tetragonal CdCuO2 (I-42d); r2SCAN meta-GGA; unit cell volume: 219.3 Å³; number of atoms in the cell: 16
orthorhombic La5Sn2Sb2 (Cmce); r2SCAN+rVV10; unit cell volume: 1190 Å³; number of formula units Z: 4
hexagonal-diamond Ge (P63/mmc); r2SCAN meta-GGA; unit cell volume: 91.30 Å³; number of atoms in the cell: 4; volume per atom: 22.82 Å³
hexagonal AgNb2B6 (P6/mmm); r2SCAN meta-GGA; unit cell volume: 86.30 Å³; number of formula units Z: 1
Na2LaRuO6 (I4/mmm); SevenNet-l3i5 (machine-learned potential); unit cell volume: 307.4 Å³; number of formula units Z: 2; volume per atom: 15.37 Å³
monoclinic Cs2LaPu3O12 (C2/m); r2SCAN meta-GGA; unit cell volume: 655.9 Å³; number of formula units Z: 2; volume per atom: 18.22 Å³
monoclinic Hf2ZrGeO8 (Pm); SevenNet-l3i5 (machine-learned potential); unit cell volume (Z = 1): 140.2 Å³; volume per atom: 11.69 Å³
SnSiO4 (Cmmm); PW91; unit cell volume (12 atoms): 122.5 Å³; volume per atom: 10.21 Å³
tetragonal ScPd7As2 (I4/mmm); DFT (PBEsol); unit cell volume (Z = 2): 318.7 Å³
rhombohedral BiAlS3 (R3c); PBEsol+D3; unit cell volume (hexagonal axes, Z = 6): 617.6 Å³
In2AlP3 (Imm2); PET-OMat-S+D3(BJ) (machine-learned potential); unit cell volume (Z = 2): 282.9 Å³
orthorhombic Ga5N2P2As (Imm2); DFT (PBEsol); unit cell volume (20 atoms): 330.9 Å³; volume per atom: 16.55 Å³